{"compound": "Ga14InSb3As12", "space_group": "#82", "method": "r2SCAN+rVV10", "unit cell volume [Å³]": 1438, "number of formula units Z": 2}
{"compound": "Sn4Al2Sr3", "space_group": "#12", "method": "r2SCAN meta-GGA", "cell volume [Å³]": 535.0, "number of atoms in the cell": 18}
{"compound": "bct indium metal", "method": "GGA-PBE", "unit-cell volume (2 atoms) [Å³]": 54.94}
{"compound": "ZnPdTi2", "space_group": "#123", "method": "GGA-PBEsol", "conventional cell volume (4 atoms) [Å³]": 60.42, "volume per atom [Å³]": 15.10}
{"compound": "MnSi2O5", "space_group": "#15", "method": "r2SCAN+U", "unit cell volume [Å³]": 311.0, "number of formula units Z": 4}
{"compound": "Zr5Te4", "space_group": "#87", "method": "r2SCAN meta-GGA", "unit cell volume [Å³]": 457.7, "number of atoms in the cell": 18}
{"compound": "NaFeO3", "space_group": "R-3", "method": "r2SCAN meta-GGA", "volume of the conventional unit cell (hexagonal axes, 30 atoms) [Å³]": 327.6, "volume per atom [Å³]": 10.92}
{"compound": "KMn2Cd2P3", "space_group": "R-3m", "method": "r2SCAN+rVV10", "cell volume (hexagonal axes, 24 atoms) [Å³]": 527.3}
{"compound": "cubic niobium stannide", "method": "r2SCAN+D3(BJ)-ATM", "cell volume V [Å³]": 147.8, "number of atoms in the cell": 8}
{"compound": "Ca2BeSbBi", "space_group": "Cmc21", "method": "GGA-PBEsol", "unit cell volume (Z = 4) [Å³]": 526.4}
{"compound": "Al2Cu6CoRh3", "space_group": "#8", "method": "HSE06 hybrid DFT", "volume of the conventional unit cell [Å³]": 306.7, "number of formula units Z": 2}
{"compound": "PtS", "space_group": "P42/mmc", "method": "r2SCAN0", "conventional cell volume [Å³]": 73.76, "number of atoms in the cell": 4, "volume per atom [Å³]": 18.44}